Task: estimate the r²SCAN+U+rVV10 result for V2(OH)2BrCl (P3m1).
Answer: E_hull 70 meV per atom and density ρ 3.80 g/cc

Q: What does r²SCAN+U give for Ca2LaMoO6 (No. 2)?
A: The E_hull is 96 meV per atom and the density ρ is 4.54 g/cc.